We ran r2SCAN+rVV10 shifted to the HSE06 gap on UBi₂Cs₂S₆ in #12 and found that its refractive index in the long-wavelength limit is 2.32, its ε_inf is 5.37, its index of refraction n for 589 nm light is 2.43, its long-wavelength refractive-index anisotropy is 0.212, its birefringence at 589 nm is 0.259 and its absorption threshold for vertical transitions at α = 1 μm⁻¹ is 3.18 eV.

When Tm on Hg's site in Mg2HgSe3 in Cc (in the growth that favours it most) is calculated with r2SCAN+rVV10 with HSE06 band edges, the formation energy at the VBM for charge state +1 is -0.27 eV, the formation energy at the VBM for charge state 0 is 1.91 eV and the formation energy at the VBM for charge state -1 is 4.37 eV.

When a missing calcium atom in CaSrTeSe in #160 (at the chemical potential limit most favorable to the defect) is calculated with r2SCAN+rVV10 with HSE06 band edges, the formation energy with the Fermi level at midgap is 0.93 eV.

We ran r2SCAN+D3(BJ) on NbS₂ (niobium(IV) sulfide) in #194 (same cell size and shape as NbSe₂) and found that its wavenumber of the lowest-lying optical phonon at the Brillouin zone centre (negative if imaginary) is 13.81 cm⁻¹.

We ran r2SCAN+U on Cr2O(PO4) in C2/c (remark: without scattering by spins) and found that its κL along a at 300 K (BTE, r2SCAN+U) is 9.31 W m-1 K-1, its r2SCAN+U phonon thermal conductivity in the b direction at 300 K from the Boltzmann transport equation is 5.03 W m-1 K-1, its lattice thermal conductivity along the c axis at 300 K (BTE, r2SCAN+U) is 6.27 W m-1 K-1, its maximum directional κL at 300 K from the r2SCAN+U phonon Boltzmann transport equation is 9.35 W m-1 K-1 and its orientation-averaged κph at 300 K with all elements monoisotopic (Boltzmann transport, r2SCAN with a Hubbard U correction) is 6.69 W m-1 K-1.

We ran rev-vdW-DF2 on BiBr₃ (bismuth(III) bromide) in #12 and found that its calculated band gap Eg is 2.57 eV.

When C16H10Fe2N2O5S in P-1 is calculated with r2SCAN+rVV10, the mean net atomic charge of N from Bader analysis is -1.31 e, the mean net atomic charge of H from Bader analysis is 0.09 e, the mean net atomic charge of Fe from Bader analysis is 0.87 e, the mean net atomic charge of C from Bader analysis is 0.40 e, the mean net atomic charge of O from Bader analysis is -1.22 e and the mean net atomic charge of S from Bader analysis is -0.29 e.

We ran DFT-HSE06 on CaMgTe2 in R-3m and found that its calculated band gap Eg is 2.38 eV.

We ran DFT-r2SCAN on NH₄BPO₄F in #198 and found that its E above hull is 0.0 meV per atom, its cohesive energy (E_coh) is 4.73 eV atom⁻¹ and its ρ is 2.15 g/cm^3. When it is measured, the density is 2.168 g/cm³ (cubic, X-ray density).

When Fd-3m Ge(100) on Fd-3m C(100) is calculated with r2SCAN+rVV10 with HSE06 band edges, the conduction band offset Ec(Ge) − Ec(C) is -3.36 eV.

We ran DFT-HSE06 on In2(O2)F6 in Fmmm and found that its calculated minimum direct energy gap is 4.28 eV.

We ran DFT-r2SCAN on KSn₂P₃O₁₂ in #167 and found that its calculated min. direct gap (incl. SOC) is 4.17 eV.

When PdZnF6 in R-3 is calculated with HISS, the calculated minimum direct band gap is 4.886 eV.

When Al₃InLa₂ in #69 is calculated with DFT-r2SCAN, the volume-normalised absorption cross-section of a small spherical particle in water over 400–700 nm is 15 μm²/μm³ and the volume-normalised absorption cross-section of a small spherical particle in water over 700–1350 nm is 5.6 μm²/μm³.

We ran DFT-r2SCAN on a neutral missing platinum atom in GaPtLa in #62 (Pt-rich growth conditions) and found that its energy of formation with atoms fixed at their unrelaxed positions is 2.98 eV and its change in total magnetization is 0.0 μ_B.

When Al₃NiIrRu in #156 is calculated with DFT-r2SCAN, the formation energy per atom is -0.85 eV atom⁻¹.

When AuPd₄Mg₅ in #123 is calculated with DFT-r2SCAN, the bulk modulus is 101 GPa.

When K₂RbCsOI₂ in #107 is calculated with DD-RSH-CAM, the calculated band gap Eg is 4.33 eV.

When SnPt₂CaSi in #129 is calculated with DFT-r2SCAN, the bulk modulus is 119 GPa.

We ran r2SCAN+U on Cs2PuI2Cl4 in C2/m and found that its cesium 5p occupation number per atom is 6.0, its occupied Cs 5p band center relative to the valence band maximum is -6.87 eV, its plutonium 6d occupation number per atom is 2.3, its plutonium 5f occupation number per atom is 4.9, its occupied Pu 5f band center relative to the valence band maximum is -1.82 eV and its iodine 5p occupation number per atom is 5.3.

We ran DFT-r2SCAN on the beta-beryllium monoxide(0 0 1) surface (terminated by BeO over BeO) and found that its outward relaxation of surface Be atoms relative to the slab center is -0.19 Å and its outward relaxation of surface O atoms relative to the slab center is -0.02 Å.

We ran DFT-r2SCAN on RhFeTa₄ in #124 and found that its Curie temperature TC is 254 K, its mean-field ordering temperature is 454 K, its θCW is 454 K and its magnon energy bandwidth is 493 meV.

We ran r2SCAN+rVV10 on CoRb₂Se₂ in #72 (300 K) and found that its cubic-to-harmonic force ratio in percent at classical thermal displacements is 27, its four-phonon share of heat-carrying phonon scattering in per cent is 11 and its tunnelling contribution as a percentage of thermal conductivity is 10.

We ran DFT-r2SCAN on Sn₃La₅Br in #193 and found that its mean net atomic charge of La from Bader analysis is 1.30 e, its mean net atomic charge of Sn from Bader analysis is -1.87 e and its mean net atomic charge of Br from Bader analysis is -0.86 e.